1. PtCr3V4 [P4/mmm]: r²SCAN (remark: metallic, and in good metals electrons carry most of the heat) ratio of bulk modulus to shear modulus 1.56, longitudinal elastic wave velocity (v_l) 5.60 km s⁻¹, shear-wave speed c_s 3.29 km s⁻¹, average speed of sound 3.65 km s⁻¹, T_Debye 460 K, minimum lattice thermal conductivity 1.2 W m⁻¹ K⁻¹